First-principles data

When NaBa2TcH6 (Fm-3m) is calculated with r2SCAN with spin–orbit coupling, the r2SCAN+SOC band gap is 1.26 eV. We ran r2SCAN on IrBiAs (P21/c) and found that its r2SCAN band gap before spin-orbit correction is 0.19 eV. We ran r2SCAN on Ge2 Sr1 Zn2 (P4/nmm, tetragonal) and found that its L* is 75, its color coordinate a* is -1, its yellowness (b*) is -7 and its C* value in CIELAB color space is 7. When Ti2CrSi2 (P4/mbm) is calculated with SG4, the near-Fermi-level density of states (DOS, window half-width ≈ 0.4 eV) is 0.613 states/eV per atom. We ran r2SCAN shifted to the HSE06 gap on Bi1 O8 Tl1 W2 (C2/c, monoclinic) and found that its nc(589 nm) is 2.38, its RI (589 nm, ⊥ bc plane) is 2.39 and its real part of the refractive index for E ∥ b at 589 nm is 2.48. We ran r2SCAN+rVV10 on the PbI2 (0001) [4H polytype]/Sb2S3 (100) interface and found that its work of separation is 0.179 J/m2, its shortest distance across the interface is 3.74 angstrom and its interface dipole potential is -0.0716 eV. When Al18.2Si14.1B4.8O62.8 glass is calculated with r2SCAN with HSE06's shift (remark: a learned potential made the glass), the calculated Tauc optical gap is 6.433 eV and the refractive index at 633 nm is 1.568. We ran strained cells' levels (r2SCAN, without spin-orbit coupling) on BeGeSb2 (I-42d) and found that its deformation potential constant E1 for electrons is 1.1 eV.